Simulation summary

ZrSnS2Se2 [Pm, No. 6]
functional: PBE+D3(BJ)
volume of the unit cell (6 atoms): 144.3 Å³
volume per atom: 24.04 Å³

Bi2PN [C2, No. 5]
functional: r2SCAN+rVV10
volume of the unit cell (160 atoms): 4138 Å³

Na3Sr2PaTe6 [C2/m, No. 12]
functional: r2SCAN+rVV10
volume of the unit cell (24 atoms): 806.9 Å³

zinc-blende SiGe
functional: PBEsol
volume of the unit cell: 171.9 Å³
number of formula units Z: 4

α-NaAlO2
functional: HSE06
volume of the unit cell (hexagonal axes): 112.7 Å³
number of atoms in the cell: 12
volume per atom: 9.390 Å³

ScGaAl2N4 [P-42m, No. 111]
functional: PW91
volume of the unit cell: 95.04 Å³
number of formula units Z: 1
volume per atom: 11.88 Å³

Ti5WIn2 [I4/mmm, No. 139]
functional: r2SCAN+SOC
volume of the unit cell (Z = 2): 282.9 Å³

ScInGaN3 [Imm2, No. 44]
functional: PET-OMat-S (machine-learned potential)
volume of the unit cell: 169.4 Å³
number of formula units Z: 2

RbCuGeS3 [C2/c, No. 15]
functional: r2SCAN
volume of the unit cell: 2278 Å³
number of formula units Z: 16

FeSn4 [I4/mmm, No. 139]
functional: PBEsol
volume of the unit cell: 224.7 Å³
number of atoms in the cell: 10

CdSnZnO3 [P4mm, No. 99]
functional: PBE+D3(BJ)
volume of the unit cell (Z = 2): 170.9 Å³

Ta3V [R-3m]
functional: r2SCAN
volume of the unit cell (hexagonal axes, Z = 45): 3100 Å³

KNO3 phase IV [Pnma, No. 62]
functional: r2SCAN
volume of the unit cell (20 atoms): 279.8 Å³
volume per atom: 13.99 Å³

InCrBr3 [P21/c, No. 14]
functional: LDA
volume of the unit cell (20 atoms): 516.8 Å³

Zr4PtNi [P4/mmm, No. 123]
functional: EAM (force field)
volume of the unit cell (Z = 1): 117.2 Å³

Ta2WC2 [Pnma]
functional: r2SCAN
volume of the unit cell: 246.0 Å³
number of atoms in the cell: 20